First-principles data

compound & space group & system & functional & remark & result \\
\hline
triclinic CaInGaTe$_{2}$S$_{2}$ & P1, #1 & - & TASK & doubtful & conduction-band effective mass 0.61 m_e \\
orthorhombic gold monofluoride & Pnma, #62 & - & r2SCAN+rVV10 & - & formation energy per atom -0.75 eV per atom \\
orthorhombic LiMgIn$_{3}$P$_{4}$ & I222, #23 & bands: hse06, direction: fastest, kelvin: 300, field: 100, length: 50, alpha: 1.33, height: 0.53 & ensemble Monte Carlo (on r2SCAN's valleys corrected by HSE06, with an input set by hand) & with an input chosen by hand & peak electron drift velocity 2.13 10⁷ cm/s; electric field to reach 90% of the maximum electron drift velocity 19 kV/cm; field strength at which the electron drift velocity v$_{d}$ peaks 27 kV/cm; drop in electron drift velocity from its peak to its value at twice the peak field 28 %; drift velocity of electrons in an electric field of 100 kV/cm 1.12 10⁷ cm/s; ensemble-averaged electron energy at a field strength of 100 kV/cm 0.660 eV \\
orthorhombic Ba$_{6}$Ti$_{5}$S$_{15}$F & C222$_{1}$, #20 & - & DFT-r2SCAN & - & shortest Ti–F bond length 2.10 Å; shortest Ti–S bond length 2.26 Å; shortest Ba–S bond length 3.16 Å \\
orthorhombic Ga$_{2}$TaSbO$_{8}$ & Cmmm, #65 & at 6 GPa & DFT (LDA) & - & calculated E$_{g}$^dir 1.786 eV \\
orthorhombic Mg$_{2}$Ga$_{2}$Al$_{3}$ & Cmmm, #65 & - & DFT-r2SCAN & - & reflectance at a wavelength of 450 nm 84 %; reflectance at a wavelength of 550 nm 85 %; reflectance at a wavelength of 633 nm 83 %; reflectance at a wavelength of 650 nm 84 % \\
monoclinic Bi$_{4}$RhGe$_{5}$O$_{18}$ & Pm, #6 & - & DFT-r2SCAN & the magnetic order is undecided & net spin moment 0.04 μB/atom \\
cubic Hf$_{6}$Al$_{2}$N & Fm$\bar{3}$m, #225 & - & DFT-r2SCAN & - & ω$_{p}$ 2.3 eV; root mean square electron velocity on the Fermi surface 0.20 ×10⁶ m/s; spin-summed Fermi-level DOS 0.97 per eV per atom; total e–ph coupling constant 1.00; transport EPC parameter 0.99; phonon energy at which the cumulative transport electron-phonon coupling reaches half its total 12 meV \\
trigonal BiZrTaO$_{6}$ & P$\bar{3}$1c, #163 & - & r2SCAN shifted to the HSE06 gap & - & refractive index at 589 nm (E ⊥ c) 2.32; n (E ∥ c, λ = 589 nm) 2.25 \\
V2CrGe & P42/mmc & - & DFT-r2SCAN & - & avg. Bader charge (V) 0.55 e; avg. Bader charge (Cr) 0.17 e; avg. Bader charge (Ge) -1.27 e \\
cubic K$_{2}$NaIrF$_{6}$ & Fm$\bar{3}$m, #225 & - & DFT-r2SCAN & - & cohesive energy per atom with spin-orbit coupling (SOC) 3.99 eV per atom \\
monoclinic Cd$_{4}$Zn$_{2}$SeS$_{3}$Te$_{2}$ & C2, #5 & -4.5% biaxial strain in the (001) plane & MACE-MPA-0 (machine-learned potential) & - & strain energy per atom 17.54 meV per atom; mean in-plane stress σ$_{∥}$ (positive = tensile) -2.268 GPa \\
hexagonal cesium trichlorovanadate(II) & P6$_{3}$/mmc, #194 & - & r2SCAN+U+rVV10 & - & energy above hull (E$_{hull}$) 0.0 meV per atom; density 3.59 g/cc \\
orthorhombic PuTaN$_{3}$ & Pnma, #62 & - & r2SCAN shifted to the HSE06 gap & - & calculated blueshift of the absorption onset from the bandgap 0.10 eV; direct absorption edge (α = 10 μm⁻¹) 1.84 eV; direct absorption coefficient at 589 nm 26 per μm; maximum theoretical PV efficiency for a 0.5-micrometer-thick absorber (direct absorption only) 29.8 % \\
triclinic C$_{12}$H$_{24}$MgO$_{2}$ & P$\bar{1}$, #2 & holes in the valence band & HSE06 + spin-orbit coupling & The holes are so heavy that they may hop rather than move in bands, which the calculation assumes & Seebeck coefficient S at T = 300 K and doping concentration 1e+18 cm⁻³ 690 uV/K; Seebeck coefficient S at T = 300 K and doping concentration 1e+19 cm⁻³ 491 uV/K; Seebeck coefficient S at T = 300 K and doping concentration 1e+20 cm⁻³ 291 uV/K; Seebeck coefficient S at T = 300 K and doping concentration 1e+21 cm⁻³ 68 uV/K \\
rhombohedral Ba$_{4}$PdO$_{6}$ & R$\bar{3}$c, #167 & at 600 K & DFT-r2SCAN & - & ω at 50% κ$_{ph}$ accumulation 47 cm-1; ω at 90% κ$_{ph}$ accumulation 183 cm-1 \\
orthorhombic Y$_{2}$ScNiCu$_{2}$Al$_{3}$ & Amm2, #38 & - & DFT-r2SCAN & - & 4d orbital population per Y atom (occupied states) 2.3; band center ε_4d − E$_{F}$ of occupied Y states -2.10 eV; 3d orbital population per Sc atom (occupied states) 1.8; band center ε_3d − E$_{F}$ of occupied Sc states -1.78 eV; 3d orbital population per Ni atom (occupied states) 8.9; band center ε_3d − E$_{F}$ of occupied Ni states -1.98 eV \\
orthorhombic Mg$_{2}$TiSiN$_{4}$ & Pmc2$_{1}$, #26 & - & DFT-r2SCAN & - & total-energy difference E − E(ordered Pmn21) -12.89 meV per atom \\
tetragonal LaNiPdSbAs & P4/nmm, #129 & - & DFT-r2SCAN & - & mean atomic volume 19.8 Å³/atom \\
Ca3Si2O7 & P21/c & (010) surface, ending in Ca over Ca, Ca and 3 O & DFT-r2SCAN & - & energy of occupied surface states above the valence band maximum 0.27 eV; unoccupied surface-state position below the conduction band edge 0.51 eV; scalar surface stress ½ Tr f (positive if tensile) -0.2 N/m \\
trigonal RbSc(SeO$_{4}$)$_{2}$ & P$\bar{3}$, #147 & - & DFT-r2SCAN & - & in-plane (ab) hole effective mass 8.0 m_e; m*$_{h}$,∥c 7.5 m_e \\
tetragonal ZnBeTe$_{2}$ & P$\bar{4}$m2, #115 & electrons in the conduction band & HSE06 + spin-orbit coupling & - & peak thermoelectric power factor per relaxation time at 300 K 14 ×10¹⁰ W/(m K² s); peak thermoelectric power factor per relaxation time at 600 K 48 ×10¹⁰ W/(m K² s); peak thermoelectric power factor per relaxation time at 900 K 94 ×10¹⁰ W/(m K² s) \\
tetragonal MgV$_{2}$Ni$_{9}$ & P4/mmm, #123 & - & DFT-r2SCAN & - & avg. Bader charge (Mg) 1.59 e; avg. Bader charge (V) 1.16 e; avg. Bader charge (Ni) -0.43 e \\
tetragonal NbMoSi$_{4}$ & P4/mmm, #123 & - & SevenNet-0 (machine-learned potential) & - & lowest zone-centre optic mode frequency (negative when imaginary) 90.58 cm-1 \\